{"formula": "PbAlO(BO3)", "sg": "Pnma, No. 62", "case": "evaluated at temperature T = 300 K", "xc": "DFT-r2SCAN", "3rd-order/2nd-order force ratio in percent for thermal displacements with classical statistics": 12, "4ph percentage of the scattering rate of heat-carrying modes": 4, "coherences' conductivity κ_C as a percentage of total lattice thermal conductivity": 9}
{"formula": "SmBO3", "sg": "P-1, No. 2", "xc": "DFT-r2SCAN", "stiffness coefficient c24 [GPa]": -7.9, "stiffness coefficient c25 [GPa]": -17.0, "stiffness coefficient c26 [GPa]": -55.5, "stiffness coefficient c34 [GPa]": -38.5, "stiffness coefficient c35 [GPa]": -52.0, "stiffness coefficient c36 [GPa]": -2.6}
{"formula": "FeAl0.5Si0.5", "sg": "Pm-3m, No. 221", "case": "random solid solution", "xc": "DFT-r2SCAN", "volume [A^3/atom]": 10.8}
{"formula": "BaIn8", "sg": "I4/mmm", "xc": "DFT-r2SCAN", "E_form [eV atom⁻¹]": -0.20}